Calculated properties

SrMg₂O₃ (Immm)
functional: r²SCAN
density: 4.18 g/cm³
energy above competing phases: 70 meV/atom
cohesive energy: 5.19 eV/atom

NiNbON (P4/nmm)
functional: r²SCAN
density: 8.03 g/cm³

Ba₄O₃ (R3̄m)
functional: r2SCAN+rVV10
density: 5.50 g/cm³
energy above competing phases: 44 meV/atom
cohesive energy: 4.88 eV/atom
states at Fermi level: 0.40 per eV per atom

TaNbGa2As6 (Cm), no spin
functional: r2SCAN+rVV10
density: 6.85 g/cm³
cohesive energy: 4.26 eV/atom
states at Fermi level: 0.162 per eV per atom

Sn₅Pb₄Si (Cm)
functional: r²SCAN
density: 6.679 g/cm³
mean distance to the nearest neighbour: 2.805 Å
lattice constant a: 15.51 Å
lattice constant b: 4.647 Å
lattice constant c: 11.46 Å
β of the conventional cell: 119.2 °

Ru₂CrSi (Fm3̄m)
functional: r²SCAN
density: 9.23 g/cm³
energy above competing phases: -189 meV/atom
cohesive energy: 5.71 eV/atom

Mn0.5Ca1.5SiO4 (Pnma), random alloy
functional: r2SCAN+U
density: 3.24 g/cm³

Co₄GeB (Pnma)
functional: r²SCAN
density: 8.60 g/cm³
energy above competing phases: 83 meV/atom
cohesive energy: 4.88 eV/atom
states at Fermi level: 0.49 per eV per atom

amorphous Al₀.₆₉Hf₀.₂₅Si₀.₀₆O₁.₆₅₅
functional: r2SCAN+rVV10
remark: a learned potential made the glass
density: 5.107 g/cm³
Young's modulus: 151.786 GPa
mean coordination of the cations: 5.093
mean bond length: 1.903 Å
formation energy: -3.341 eV/atom

Mn₃FeGe₂ (Ibam)
functional: r²SCAN
density: 6.95 g/cm³
energy above competing phases: 8 meV/atom
cohesive energy: 3.85 eV/atom
states at Fermi level: 0.70 per eV per atom

rhombohedral indium oxide
functional: r²SCAN
density: 7.23 g/cm³
energy above competing phases: 21 meV/atom
cohesive energy: 4.49 eV/atom
expt.: density 7.31 g/cm³ (rhombohedral); In2O3 (Ia-3): cohesive energy 4.46 eV per atom (heats of formation)

TiNb₅C₄ (C2/m)
functional: r²SCAN
density: 7.24 g/cm³
energy above competing phases: 46 meV/atom
cohesive energy: 7.39 eV/atom
states at Fermi level: 0.38 per eV per atom

amorphous Hf₀.₅Y₀.₅OxNy (N/(N+O) = 0.46)
functional: r2SCAN+rVV10
remark: a learned potential made the glass
density: 7.444 g/cm³
Young's modulus: 130 GPa
mean coordination of the cations: 5.71
mean bond length: 2.227 Å
formation energy: -2.81 eV/atom

Co₂Ru₅ (C2/m)
functional: r²SCAN
density: 11.52 g/cm³
energy above competing phases: 25 meV/atom
states at Fermi level: 0.84 per eV per atom

Co₇₃P₆Si₉Ta₁₂ glass
functional: r²SCAN
remark: a learned potential made the glass; some cells are partly ordered
density: 9.83 g/cm³

HfPtB (Pmmm)
functional: r²SCAN
density: 15.72 g/cm³
cohesive energy: 7.12 eV/atom
states at Fermi level: 0.286 per eV per atom

CoSn₂O₆ (P3̄m1)
functional: r2SCAN+U+rVV10
density: 6.08 g/cm³
energy above competing phases: 306 meV/atom

In₄B (Cmmm)
functional: r²SCAN
density: 6.91 g/cm³
cohesive energy: 3.09 eV/atom
states at Fermi level: 0.38 per eV per atom

Ni₃GeS₅ (P3̄m1)
functional: r2SCAN+rVV10
density: 4.63 g/cm³
energy above competing phases: 24 meV/atom
cohesive energy: 4.25 eV/atom

Rb₂Hf₃Te₆ (C2/m)
functional: r2SCAN+rVV10
density: 6.52 g/cm³
energy above competing phases: 3 meV/atom
cohesive energy: 4.41 eV/atom
states at Fermi level: 0.39 per eV per atom

CsK₂Bi (Fm3̄m)
functional: r²SCAN
density: 4.107 g/cm³
mean distance to the nearest neighbour: 3.807 Å
lattice constant a: 8.791 Å
mean distance from the Bi site to its 8 nearest neighbours: 3.807 Å

Ti₄AlC₃ (P6₃/mmc)
functional: r²SCAN
density: 4.38 g/cm³
cohesive energy: 6.56 eV/atom
states at Fermi level: 0.233 per eV per atom

NiPt (P-3m1)
functional: r²SCAN
density: 15.77 g/cm³
cohesive energy: 5.28 eV/atom
states at Fermi level: 0.588 per eV per atom

MgVRh₄Ga₂ (P4/mmm)
functional: r²SCAN
density: 9.45 g/cm³